First-principles data

Li7Sn2 (Cmmm, no. 65), Mössbauer signal from 119Sn nuclei / DFT-r2SCAN / mean IS (vs. CaSnO3 or SnO2): 1.79 mm/s
Sr2Mg3InSn4 (P-4m2), 119Sn Mössbauer spectrum / DFT-r2SCAN / mean IS (vs. CaSnO3 or SnO2): 2.05 mm/s
ZrCo4Sn6 (I-42m, no. 121), Mössbauer signal from 119Sn nuclei / DFT-r2SCAN / mean IS (vs. CaSnO3 or SnO2): 1.82 mm/s
Ca2RuPtSn4 (Amm2), 119Sn Mössbauer spectrum / DFT-r2SCAN / mean IS (vs. CaSnO3 or SnO2): 1.85 mm/s
Sr3Mg2Sn9 (Immm), 119Sn Mössbauer spectrum / DFT-r2SCAN / mean IS (vs. CaSnO3 or SnO2): 2.43 mm/s
Tm6Ni2Sn (Immm), 119Sn Mössbauer spectrum / DFT-r2SCAN / mean IS (vs. CaSnO3 or SnO2): 1.77 mm/s
KTP-type RbSnO(AsO4), Mössbauer signal from 119Sn nuclei / DFT-r2SCAN / mean IS (vs. CaSnO3 or SnO2): 0.06 mm/s
Ca2CuSn3 (Pmm2, no. 25), Mössbauer signal from 119Sn nuclei / DFT-r2SCAN / mean IS (vs. CaSnO3 or SnO2): 1.90 mm/s
BaMg2Sn4 (Immm), 119Sn Mössbauer spectrum / DFT-r2SCAN / mean IS (vs. CaSnO3 or SnO2): 2.25 mm/s
SrPd2Sn3 (C2/m, no. 12), Mössbauer signal from 119Sn nuclei / DFT-r2SCAN / mean IS (vs. CaSnO3 or SnO2): 2.03 mm/s
Tl2Sn3Cl8 (C2/m, no. 12), Mössbauer signal from 119Sn nuclei / r2SCAN+rVV10 / mean IS (vs. CaSnO3 or SnO2): 4.15 mm/s
Sr2IrPt3Sn4 (P-4m2, no. 115), Mössbauer signal from 119Sn nuclei / DFT-r2SCAN / mean IS (vs. CaSnO3 or SnO2): 1.65 mm/s
CaLa2Rh4Sn3 (P-4m2, no. 115), Mössbauer signal from 119Sn nuclei / DFT-r2SCAN / mean IS (vs. CaSnO3 or SnO2): 1.69 mm/s